DFT results

2H-YCuO2 in P63/mmc, temperature: 300 by r²SCAN+U => largest eigenvalue of κ_lat (r2SCAN+U, phonon BTE, T = 300 K) 29.64 W/(m·K), directionally averaged isotopically pure lattice thermal conductivity κ_lat at 300 K from the Boltzmann transport equation with r²SCAN+U 24.30 W/(m·K), Γ_4ph/Γ_total of heat-carrying phonons at 300 K (r2SCAN+U, BTE) 11.2 %, mean free path at which the normalized cumulative κ_ph reaches 0.5 at 300 K in r²SCAN+U BTE calculations 196.9 nm, κ_L along a at 300 K (BTE, r2SCAN+U) 20.95 W/(m·K), b-axis lattice thermal conductivity κ_l at T = 300 K from Boltzmann transport theory at the r²SCAN+U level 20.95 W/(m·K)